First-principles data

| formula | space group | case | method | remark | result |
|---|---|---|---|---|---|
| SnMnCs$_{2}$Te$_{4}$ | Fddd, No. 70 | - | r2SCAN+rVV10 | - | hole mass (along b) 1.9 m_e; hole mass (along a) 5.1 m_e; hole mass (along c) 5.1 m_e |
| La$_{4}$SiPBr$_{2}$ | P2/m, No. 10 | - | r2SCAN+rVV10 | - | plasma frequency 3.17 eV; rms Fermi velocity 4.91 ×10⁵ m/s; resistivity times mean free path 25.7 ×10⁻¹⁶ Ω m²; lowest plasma frequency 2.24 eV; highest plasma frequency 3.62 eV; resistivity times mean free path along best axis 20.3 ×10⁻¹⁶ Ω m² |
| Sn$_{2}$Pt$_{5}$ (113) | P4/mmm, No. 123 | - | r2SCAN | - | surface energy 1.4 J/m2 |
| ZnPdPtSc | I$\bar{4}$m2, No. 119 | - | PBEsol+DMFT | - | largest lasting moment of a d shell in the paramagnet 0.016 μB; largest instantaneous moment of a d shell 0.702 μB; mass enhancement of the quasiparticles 1.005 |
| Sn$_{3}$As$_{2}$Te$_{6}$ | P$\bar{3}$, No. 147 | - | r2SCAN+rVV10 | - | plasma frequency 0.90 eV; rms Fermi velocity 3.58 ×10⁵ m/s; resistivity times mean free path 269 ×10⁻¹⁶ Ω m²; lowest plasma frequency 0.85 eV; highest plasma frequency 0.92 eV; resistivity times mean free path along best axis 258 ×10⁻¹⁶ Ω m² |
| C$_{46}$H$_{26}$Br$_{6}$N$_{8}$O$_{12}$ | P$\bar{1}$, No. 2 | - | r2SCAN0 | - | calculated smallest direct gap 3.107 eV |
| fluorite-type CaF$_{2}$ | - | neutral missing F atom (v$_{\mathrm{F}}$), neutral, unpaired electrons: 1 | CCSD(T) embedded in RPA+ | not checked against measurements | formation energy (against half a free F2 molecule) 7.28 eV |
| Li2O | P42/mnm | (001) surface, 12.2 Å film | LDA | - | surface electron affinity 2.0 eV |